Computed values

r2SCAN gives tetragonal Ni₄TiZr₂Sb₄ in I-42m, #121 a refractive indices for light polarised (across c) of 4.353 and a refractive indices for light polarised (along c) of 4.307.